{"compound": "Ti(HPO₄)₂·H₂O", "space_group": "P2₁/c", "method": "r2SCAN+rVV10", "C46 [GPa]": 10.4}